First-principles data

1. MnNi2S6 (C2/m), sheet, 1 layer: rVV10 cleavage energy Ecl 0.4 J m⁻²